1. CuO in P3m1: r2SCAN (remark: doubtful: a missing or small moment may come from starting with too little spin, or none) unit-cell volume (12 atoms) 133.2 Å³
2. hexagonal Hf₂YZr in P6̄m2, hexagonal: vdW-DF-C09 unit-cell volume (Z = 1) 94.08 Å³
3. orthorhombic CdS₂SeTeZn₃ in Pmm2, orthorhombic: PET-OMat-S (machine-learned potential) unit-cell volume 197.6 Å³, number of atoms in the cell 8
4. monoclinic FeNi₃ in P2/m, monoclinic: PET-OMat-S (machine-learned potential) unit-cell volume 88.02 Å³, number of atoms in the cell 8
5. rhombohedral Al₂Au₂Mg₂Sr in R3̄m, rhombohedral: HISS unit-cell volume (hexagonal axes, Z = 3) 473.1 Å³, volume per atom 22.53 Å³
6. cubic CaF₂ in Fm3̄m, cubic: PBEsol+D3 unit-cell volume (12 atoms) 158.8 Å³
7. monoclinic LuO₃Sc in P2₁/m, monoclinic: PBEsol unit-cell volume 117.9 Å³, number of atoms in the cell 10
8. trigonal AlAs₂In in P3m1, trigonal: r2SCAN unit-cell volume 102.2 Å³, number of formula units Z 1
9. AlCoNi in P3m1: PBE unit-cell volume 35.38 Å³, number of formula units Z 1
10. tetragonal BiK₃Nb₂O₉ in P4mm, tetragonal: PET-OMAD-S (machine-learned potential) unit-cell volume 200.5 Å³, number of formula units Z 1, volume per atom 13.37 Å³
11. monoclinic Ga₈P₇Sb in Cm, monoclinic: GFN1-xTB (tight binding) unit-cell volume 742.9 Å³, number of formula units Z 2, volume per atom 23.21 Å³
12. cotunnite-type CaH₂: PBE unit-cell volume (12 atoms) 142.9 Å³, volume per atom 11.91 Å³
13. Y4As2S3 in P-6m2: r2SCAN unit-cell volume (9 atoms) 229.8 Å³
14. SrCaPb in Pnma: HSE06 unit-cell volume 433.2 Å³, number of formula units Z 4
15. rhombohedral RuTa₈ in R3̄, rhombohedral: r2SCAN+rVV10 unit-cell volume (hexagonal axes, 27 atoms) 466.8 Å³
16. Mg2ZnCd3Se4Te2 in Cm: PBEsol unit-cell volume 685.6 Å³, number of formula units Z 2, volume per atom 28.57 Å³
17. monoclinic Mo₂N₅Nb₃ in C2/m, monoclinic: PET-OMat-S (machine-learned potential) unit-cell volume (20 atoms) 214.1 Å³
18. Fr2K2OCl2 in I4/mmm: PET-MAD-S 1.6 (machine-learned potential) unit-cell volume 482.4 Å³, number of formula units Z 2
19. tetragonal MoNb₂Se in P4/nmm, tetragonal: r2SCAN unit-cell volume 148.1 Å³, number of formula units Z 2
20. monoclinic C₄H₆N₆O₃ in C2/c, monoclinic: rVV10 unit-cell volume 720.2 Å³, number of formula units Z 4
21. hexagonal CoGeSc in P6̄2m, hexagonal: PBEsol unit-cell volume (9 atoms) 132.5 Å³, volume per atom 14.72 Å³
22. tetragonal TiZn in P4/nmm, tetragonal: r2SCAN+D3(BJ)-ATM unit-cell volume (Z = 2) 60.81 Å³
23. 3R-GaSe: LDA unit-cell volume (hexagonal axes, Z = 6) 284.1 Å³, volume per atom 23.67 Å³
24. trigonal GeIn₂O₅Zn in P3m1, trigonal: rev-vdW-DF2 unit-cell volume (Z = 1) 115.9 Å³
25. trigonal Cu₂Sb₂Sr in P3̄m1, trigonal: PET-MAD-S 1.6 (machine-learned potential) unit-cell volume (5 atoms) 124.0 Å³
26. monoclinic AuF₃Zn in P2₁/m, monoclinic: r2SCAN unit-cell volume (Z = 2) 138.7 Å³
27. ZnTe in P63mc: PBEsol unit-cell volume (8 atoms) 223.6 Å³
28. monoclinic AuCuSe₅Ta₂ in P2₁/m, monoclinic: r2SCAN+rVV10 unit-cell volume 1559 Å³, number of atoms in the cell 72, volume per atom 21.65 Å³
29. cubic GaNiRuZr in F4̄3m, cubic: PBEsol unit-cell volume (Z = 4) 232.5 Å³
30. trigonal AcCuO₆Te in P312, trigonal: r2SCAN unit-cell volume (9 atoms) 125.2 Å³
31. orthorhombic Cd₃HgS₃Se in Imm2, orthorhombic: r2SCAN unit-cell volume 846.9 Å³, number of formula units Z 4
32. monoclinic AgCu₂Sn₅ in Cm, monoclinic: PET-OMat-S (machine-learned potential) (remark: doubtful: it relaxed to a cell whose proportions differ from the given one's by over 8%) unit-cell volume 358.0 Å³, number of formula units Z 2, volume per atom 22.38 Å³